Q: What does r²SCAN give for Ni5AlSe8 [F-43m]?
A: The total magnetic moment per formula unit is 3.00 μB.

Task: estimate the r²SCAN result for Al5TaN6 [C2/m].
Answer: total magnetic moment 0.00 μB per formula unit

Task: estimate the GGA-PBEsol result for TaNi7 [Fm-3m] (remark: another spin order may be lower).
Answer: magnetic moment per formula unit 1.01 μB

Task: estimate the r2SCAN+rVV10 result for HfNb2Cd [Cmm2].
Answer: magnetic moment 0.00 μB/formula unit

Task: estimate the r²SCAN result for Mg2Hf3Ge3 [P63/mcm].
Answer: total spin moment per formula unit 0.00 μB

Task: estimate the GGA-PBE result for AlB2-type TbB2 (remark: 4f moments left out).
Answer: net magnetic moment 0.00 μB per formula unit

Task: estimate the r2SCAN+rVV10 result for Li3YBr6 [C2/m].
Answer: total spin moment 0.00 μB/formula unit

Task: estimate the r2SCAN+rVV10 result for KTlTeCl6 [P312].
Answer: net magnetic moment 0.00 μB per formula unit

Task: estimate the r²SCAN result for Zr5Ge3O16 [C2].
Answer: magnetic moment 0.00 μB/formula unit

Q: What does r2SCAN+rVV10 give for CsCu2PdCl8 [C2/m]?
A: The total magnetic moment is 0.00 μB per formula unit.

Task: estimate the r2SCAN+U result for CaCrB3O7 [Cmme].
Answer: net magnetic moment 3.0 μB per formula unit

Q: What does r2SCAN+U give for Ca2CrO4 [Pbca]?
A: The total spin moment per formula unit is 0.00 μB.

Task: estimate the r2SCAN+rVV10 result for Nb3VS6 [P6322] (remark: the magnetic order is undecided).
Answer: net moment per formula unit 0.00 μB

Task: estimate the r²SCAN result for La2CuGaO6 [C2/m].
Answer: net magnetic moment 0.00 μB per formula unit

Q: What does r²SCAN give for Hg2SO4 [P2/c]?
A: The total magnetic moment per formula unit is 0.00 Bohr magnetons.

Task: estimate the r2SCAN+rVV10 result for Mg3Zn11O14 [P3].
Answer: net magnetic moment 0.00 μB/formula unit